DFT results

PBEsol+DMFT at 600 K with J = 0.1 eV and a fixed double counting predicts that Ga₂TiS₄ [#164] (j: 0.1, double counting: fixed, bands: pbesol, kelvin: 600) has a percentage of magnetic-ion-derived states at the poorer edge of the DMFT gap E_g, reported as 0 if E_g is zero or set by a wide band of 0.00 %.
PBEsol predicts that Mg₂HfZrRh₄ [#123] has a min. optical phonon freq. at Γ (imag. as negative) of 108.7 cm^-1, a phonon-limited basal-plane resistivity at 300 K of 11.50 micro-ohm cm, a ρ_ph(300 K) along c of 11.10 micro-ohm cm, a total EPC strength λ of 0.120 and an electronic mean free path ℓ at 300 K of 22.67 nm.
r2SCAN+SOC predicts that carbon on the nitrogen site (C_N) (site 3 of 4) in Zr₃Ti₅N₈ [#166] (12.5% C substitution) has an electronic density of states near the Fermi level (within about 0.4 eV) of 0.361 states/eV per atom.
r2SCAN+rVV10 gives Ba₃InSe₄Br [#140] an electric field gradient V_zz at Br of -0.55 ×10²¹ V/m², a bromine electric field gradient (EFG) asymmetry parameter of 0.00, a magnitude of e²qQ/h at the Br site of 4.12 MHz and a highest Br NQR frequency of 2.06 MHz.
r2SCAN gives Y₃Ir₇B₂ [#166] a real part of the dielectric function at 633 nm of -4.1 and an imaginary dielectric function ε_2(633 nm) of 30.
r2SCAN gives Hf₆ZnSe₂ [#189] a ⟨q_Bader⟩(Hf) of 0.80 e, a ⟨q_Bader⟩(Zn) of -1.46 e and a ⟨q_Bader⟩(Se) of -1.66 e.
r2SCAN+rVV10 with HSE06 band edges gives Ga vacancy in Sr2GaAlSe5 [Cmc21] (in the growth that favours it most) (remark: further charges may be stable) a charge-state +3 formation energy (E_F at the VB maximum) of 0.07 eV, a charge-state +1 formation energy (E_F at the VB maximum) of 1.00 eV, a charge-state 0 formation energy (E_F at the VB maximum) of 2.03 eV, a charge-state -1 formation energy (E_F at the VB maximum) of 2.31 eV, a charge-state -2 formation energy (E_F at the VB maximum) of 3.61 eV and a charge-state -3 formation energy (E_F at the VB maximum) of 5.21 eV.
r2SCAN gives a Sr₂₁In₈Pb₇(100) slab [#225] (4 Sr termination above 4 Sr and 4 In) an electron work function of 2.6 eV.
r2SCAN predicts that LaHf2Zn9 [R-3m] has a Hf-site μ_spin magnitude (incl. SOC) of 0.45 μB and a total spin moment (SOC included) of 1.92 μB per formula unit.
r2SCAN shifted to the HSE06 gap predicts that SrYIO₆ [#163] has a n(E ⊥ c) at 589 nm of 1.82 and a refractive index n_c at 589 nm of 1.75.
evGW0 predicts that Bi2O2Se [I4/mmm] (on the r2SCAN structure) has a calculated E_gap of 1.2 eV.
r2SCAN+rVV10 predicts that CuVO(SeO₃)₂ [#14] has an electric field gradient V_zz at Cu of -13.5 ×10²¹ V/m², a copper electric field gradient (EFG) asymmetry parameter of 0.19, a magnitude of e²qQ/h at the Cu site of 72.0 MHz, a highest Cu NQR frequency of 36.2 MHz, an electric field gradient V_zz at V of 2.42 ×10²¹ V/m² and a vanadium electric field gradient (EFG) asymmetry parameter of 0.20.
r2SCAN+SOC gives a neutral vacant platinum site (Va_Pt) (site 1 of 3) in Ba₂Pt₅Ga₄ [#69] (33-atom host supercell, chemical potentials taken from the elemental phases) (remark: doubtful: it includes the strain energy of another functional's geometry) a formation enthalpy of 2.0 eV.
HSE12s predicts that a sheet of Ge2Bi2Se5 has an ionisation energy of 5.9 eV.
MACE-MPA-0 (machine-learned potential) predicts that Pb2Ge7Si [Cm] has a Debye temperature from elastic constants of 218.8 K.
mBEEF gives θ-Al2O3 [C2/m] (+3.38% shear strain between [100] and [010]) a hole effective mass (harmonic mean over directions) of 4.538 m₀, a strain energy per atom of 4.582 meV per atom and a σ_shear of 4.632 GPa.
r2SCAN+rVV10 gives Bi4GeTe7 [P-3m1] an average self-force constant of Bi of 73 N/m, an average self-force constant of Ge of 35 N/m and an average self-force constant of Te of 68 N/m.
r2SCAN predicts that SrIr2Ga5 [Immm] has an iridium 5d occupation number per atom of 8.1, a centre of gravity of the occupied Ir 5d states with respect to the Fermi energy of -2.97 eV, a gallium 4s occupation number per atom of 1.1, a centre of gravity of the occupied Ga 4s states with respect to the Fermi energy of -6.60 eV, a gallium 4p occupation number per atom of 2.1 and a centre of gravity of the occupied Ga 4p states with respect to the Fermi energy of -3.61 eV.
r2SCAN+rVV10 gives Ba₂IrPtN [#123] a ρλ along the worst axis of 259 ×10⁻¹⁶ Ω m².
r2SCAN and HSE06 gives BaLaCuO₂(BO₃) [#100] (remark: signs depend on the cell's orientation) a piezoelectric modulus d15 of 4.8 pC/N, a piezoelectric modulus d31 of -1.2 pC/N and a piezoelectric modulus d33 of 8.9 pC/N.
r2SCAN predicts that Pd6Cu2Sn [C2/m] has a volume-specific absorption cross-section σ_abs/V of a small sphere in H₂O (400–700 nm) of 19 μm²/μm³ and a volume-specific absorption cross-section σ_abs/V of a small sphere in H₂O (700–1350 nm) of 3.7 μm²/μm³.
r2SCAN + SOC predicts that holes in KAlH4P4O14 [P-1] has a thermoelectric power at 600 K and a carrier density of 1e+18 cm⁻³ of 786 uV/K, a thermoelectric power at 600 K and a carrier density of 1e+19 cm⁻³ of 588 uV/K, a thermoelectric power at 600 K and a carrier density of 1e+20 cm⁻³ of 389 uV/K and a thermoelectric power at 600 K and a carrier density of 1e+21 cm⁻³ of 187 uV/K.
r2SCAN predicts that the (001) surface of BiAsO4 [I41/a] (ending in 2 O over BiAs, from the bulk band edges) has a surface electron affinity χ of 4.2 eV.
SCAN predicts that KSrHgSb [P-43m] has a hole effective mass (harmonic mean over directions) of 0.409 m₀.
r2SCAN + SOC gives La₁₂Co₆Al [#204] a Co orbital magnetic moment (spin quantization axis along c) of 0.041 μB and a Co orbital magnetic moment (spin quantization axis along b) of 0.044 μB.
LDA predicts that ZrRh₆Ge₄ [#187] has an E_form of -0.7 eV atom⁻¹.
r2SCAN gives TaCuSi [#74] a mean ε2 over 800–2500 nm (interband only, no Drude term) of 37.
r2SCAN with HSE06 band edges gives a vacant copper site (Va_Cu) in stannite-type Cu₂MgSnS₄ (in the growth regime where the defect forms most readily) a charge-state 0 formation energy (E_F at the VB maximum) of 1.27 eV and a charge-state -1 formation energy (E_F at the VB maximum) of 1.38 eV.
r2SCAN shifted to the HSE06 gap gives Li₂GdIO₆ [#148] a direct absorption edge (α = 1 μm⁻¹) of 5.11 eV, a calculated absorption onset relative to the band gap of 0.36 eV, a direct absorption edge (α = 10 μm⁻¹) of 5.78 eV, a coefficient of direct absorption for 589 nm light of 0.00 per μm and an ideal solar cell efficiency for a 0.5 μm thick absorber with direct absorption only of 0.0 %.
r2SCAN predicts that RuB₄ [#59] has a real part of the dielectric function at 633 nm of 19 and an imaginary dielectric function ε_2(633 nm) of 7.4.
r2SCAN gives Ni3Sn5Sb [P2/m] an E_form of -0.1 eV atom⁻¹.
r2SCAN predicts that Ni₃Sn [#139] has an E_form of -0.1 eV atom⁻¹. Experimentally, Ni3Sn (P63/mmc) has a formation enthalpy of -97.3 kJ/mol (298 K).